Computed values

formula	space group	functional	lowest optical phonon at the zone centre (negative if imaginary) [cm⁻¹]	mean lattice thermal conductivity at 300 K [W/(m K)]	lattice thermal conductivity across the c axis at 300 K [W/(m K)]	mean lattice thermal conductivity at 300 K with a single isotope of each element [W/(m K)]
GaAl4As3P2	R3m	r2SCAN meta-GGA	57.30	45.20	51.77	45.67